Calculated properties

## Sn on amorphous Al2O3
r²SCAN results
remark: a learned potential made the glass
electrode work function (WF) after interface cleavage: 4.192 eV
rigid work of separation: 0.472 J m⁻²

## crystalline Mo3Al on amorphous Al2O3 with 2 O/nm² between them
r²SCAN results
remark: a learned potential made the glass
electrode work function (WF) after interface cleavage: 4.765 eV
rigid work of separation: 1.868 J m⁻²

## film of largely disordered TaZn on amorphous HfO$_{2}$
r²SCAN results
remark: a learned potential made the glass
electrode work function (WF) after interface cleavage: 3.994 eV
rigid work of separation: 2.801 J m⁻²

## film of Ag$_{3}$Hf on amorphous HfSiO$_{4}$
r²SCAN results
remark: a learned potential made the glass
electrode work function (WF) after interface cleavage: 3.865 eV
rigid work of separation: 0.757 J m⁻²

## film of Pt$_{3}$Nb on amorphous ZrO$_{2}$
r²SCAN results
remark: a learned potential made the glass
electrode work function (WF) after interface cleavage: 4.677 eV
rigid work of separation: 2.220 J m⁻²

## film of Hf$_{3}$Re on amorphous Al$_{2}$O$_{3}$
r²SCAN results
remark: a learned potential made the glass
electrode work function (WF) after interface cleavage: 3.400 eV
rigid work of separation: 3.433 J m⁻²

## film of crystalline MoTa on amorphous ZrO$_{2}$, with 7 interfacial O atoms per nm²
r²SCAN results
remark: a learned potential made the glass
electrode work function (WF) after interface cleavage: 5.278 eV
rigid work of separation: 2.796 J m⁻²

## film of Os$_{3}$Ir on amorphous HfO$_{2}$
r²SCAN results
remark: a learned potential made the glass
electrode work function (WF) after interface cleavage: 4.922 eV
rigid work of separation: 2.220 J m⁻²

## crystalline NbW on amorphous HfO2 with 2 O/nm² between them
r²SCAN results
remark: a learned potential made the glass
electrode work function (WF) after interface cleavage: 4.779 eV
rigid work of separation: 2.958 J m⁻²

## film of largely disordered CaW on amorphous Al$_{2}$O$_{3}$, with 2 interfacial O atoms per nm²
r²SCAN results
remark: a learned potential made the glass
electrode work function (WF) after interface cleavage: 2.864 eV
rigid work of separation: 3.345 J m⁻²

## film of Ta$_{3}$V on amorphous ZrO$_{2}$
r²SCAN results
remark: a learned potential made the glass
electrode work function (WF) after interface cleavage: 4.08 eV
rigid work of separation: 3.60 J m⁻²

## film of largely disordered CaMo on amorphous HfSiO$_{4}$, with 7 interfacial O atoms per nm²
r²SCAN results
remark: a learned potential made the glass
electrode work function (WF) after interface cleavage: 2.714 eV

## film of CuIr on amorphous Al$_{2}$O$_{3}$
r²SCAN results
remark: a learned potential made the glass
electrode work function (WF) after interface cleavage: 4.39 eV
rigid work of separation: 1.47 J m⁻²

## film of Pd$_{3}$Ti on amorphous Al$_{2}$O$_{3}$
r²SCAN results
remark: a learned potential made the glass
electrode work function (WF) after interface cleavage: 4.28 eV
rigid work of separation: 1.60 J m⁻²

## film of largely disordered BaTi on amorphous HfO$_{2}$
r²SCAN results
remark: a learned potential made the glass
electrode work function (WF) after interface cleavage: 2.506 eV
rigid work of separation: 3.021 J m⁻²

## crystalline Mo3AlN4 on amorphous HfO2 with 2 O/nm² between them
r²SCAN results
remark: a learned potential made the glass
electrode work function (WF) after interface cleavage: 4.878 eV
rigid work of separation: 3.832 J m⁻²